Calculated properties

[DFT (r2SCAN)] tetragonal Y5Ag2Sb (#140): number of electrons outside the atoms per formula unit = 0.33